First-principles data

1. Ca2HfVSb4 in P2/m: DFT-PBEsol cell volume V (Z = 1) 206.6 Å³, volume per atom 25.83 Å³
2. PrB6 in Pm-3m: revPBE+D3 cell volume V (7 atoms) 69.37 Å³, volume per atom 9.910 Å³
3. WRu2Cu in Fm-3m: DFT-PBEsol cell volume V 217.2 Å³, number of atoms in the cell 16, volume per atom 13.57 Å³
4. zinc-blende ZnS: DFT-r2SCAN cell volume V 156.6 Å³, number of atoms in the cell 8, volume per atom 19.57 Å³
5. HfPb2 in P6_222: DFT-r2SCAN cell volume V 221.9 Å³, number of atoms in the cell 9, volume per atom 24.66 Å³
6. Li2AuSn2 in I4_1/amd: DFT-r2SCAN cell volume V 414.8 Å³, number of atoms in the cell 20
7. Hf3NbC4 in P4/mmm: DFT-HSE06 cell volume V 96.71 Å³, number of formula units Z 1
8. PdCu2Au4 in P4/mmm: DFT-PBEsol cell volume V (7 atoms) 111.5 Å³
9. HfMoN2 in P-6m2: DFT-PBEsol cell volume V 49.47 Å³, number of atoms in the cell 4, volume per atom 12.37 Å³
10. YGa2 in P6/mmm: DFT-HSE06 cell volume V 62.98 Å³, number of atoms in the cell 3
11. KCdFBrCl in Cm: DFT-r2SCAN cell volume V (40 atoms) 1042 Å³
12. Zn2PI in P3m1: DFT-PBEsol cell volume V 100.5 Å³, number of atoms in the cell 4, volume per atom 25.13 Å³